compound  symmetry  system  functional  remark  Seebeck coefficient at 600 K and a carrier concentration of 1e+18 cm⁻³ [uV/K]  Seebeck coefficient at 600 K and a carrier concentration of 1e+19 cm⁻³ [uV/K]  Seebeck coefficient at 600 K and a carrier concentration of 1e+20 cm⁻³ [uV/K]  Seebeck coefficient at 600 K and a carrier concentration of 1e+21 cm⁻³ [uV/K]
HfGa2  I41/amd, tetragonal  holes  HSE06+SOC  -  7  7  7  6
Sr7Zr(BO3)6  R-3, rhombohedral  holes  HSE06+SOC  The holes are so heavy that they may hop rather than move in bands, which the calculation assumes  812  614  416  217